Simulation summary

1. Sr3MgOs2Si3 (P4/nmm): GGA-PBEsol net magnetic moment 0.00 μB per formula unit
2. tetragonal AlIn₂Cu₃Te₆ (I4̄2d): r2SCAN+rVV10 magnetic moment 0.00 μB per formula unit
3. monoclinic FeNa₃F₅ (C2/c): r2SCAN+U (remark: the magnetic order is undecided) magnetic moment 4.00 μB/formula unit
4. tetragonal Sr₃KGeCl₃ (I4mm): HSEsol magnetic moment 0.00 μB/formula unit
5. monoclinic NpK₂RbS₄ (P2/m): r2SCAN+rVV10 net moment per formula unit 0.00 μB
6. hexagonal GaYO₃ (P6₃cm): r²SCAN magnetic moment 0.00 μB per formula unit
7. orthorhombic RhNi₃La₄ (Pmm2): MS2 net moment per formula unit 0.00 μB
8. rhombohedral Fe₁₀Rb₄O₁₇ (R3): r²SCAN net magnetic moment 0.00 μB/formula unit
9. monoclinic sodium cuprate(III) (C2/m): r2SCAN+U net magnetic moment 0.00 μB/formula unit
10. tetragonal Mn₃Al₂Zr (P4/mmm): LDA (VWN) (remark: doubtful: the result may owe much to the strain of another method's geometry; another spin order may be lower) magnetic moment per formula unit 7.22 μB
11. MnB4O7 (F-43m): r²SCAN net moment per formula unit 0.00 μB
12. tetragonal Pd₃MnFe₄ (P4/mmm): r²SCAN (remark: another spin order may be lower) net magnetisation 16.88 μB per formula unit
13. OsAs12O20 (I23): r²SCAN total magnetic moment 0.00 μB/formula unit
14. orthorhombic RhGdTe (Pnma): r²SCAN (remark: the magnetic order is undecided) magnetic moment 7.0 μB per formula unit
15. rhombohedral Mg₁₁Y₂Li₆ (R3̄m): r²SCAN total magnetic moment per formula unit 0.00 μB
16. orthorhombic AlPd₂La (Pnma): r²SCAN total spin moment per formula unit 0.00 μB
17. Li5Mn4Ni3Sn4 (P-43m): r²SCAN total spin moment per formula unit 17.06 μB
18. Pr2Ni2Tl (Cmmm): r²SCAN (remark: 4f moments left out) magnetic moment 0.00 μB/formula unit
19. Ni2In-type GaPtMn: HSE06+D3 magnetic moment 4.25 μB per formula unit
20. orthorhombic Cr₂LiNaF₈ (Immm): GGA-PBE (remark: another spin order may be lower) total magnetic moment 6.0 μB/formula unit
21. monoclinic CrCdF₅ (C2/c): r2SCAN+U net magnetic moment 0.00 μB per formula unit
22. triclinic In₁₅Ag₁₆CaSe₁₆S₁₅At (P1): HSEsol net moment per formula unit 0.00 μB
23. tetragonal Pd₆CoSi (P4/mmm): GGA-PBEsol total magnetization per formula unit 0.00 μB
24. orthorhombic AlGa₃Y₄ (Pmm2): r²SCAN total spin moment 1.02 μB/formula unit
25. tetragonal AlZnIr₂Mn₂Ti₂ (P4̄m2): r²SCAN total spin moment per formula unit 0.00 μB
26. orthorhombic Au₂LiNaSi₂ (Imm2): r²SCAN net moment 0.00 μB/formula unit
27. orthorhombic VMg₂O₃ (Immm): N12-SX total magnetic moment per formula unit 0.00 μB
28. orthorhombic AlGaS₃ (Pnma): r2SCAN+rVV10 total magnetic moment per formula unit 0.00 μB
29. Fe5Co3 (Im-3m): WC net magnetic moment 18.01 μB/formula unit
30. cubic perovskite rubidium cobalt fluoride: HSE (remark: in its own antiferromagnetic order) total magnetization per formula unit 0.00 μB
31. Sr2CrTaO6 (P4/mcc): HSE (remark: not the ground state) magnetic moment 3.0 μB/formula unit
32. tetragonal Co₄ZrHfB₄ (P4/mmm): r²SCAN total magnetic moment 0.00 μB/formula unit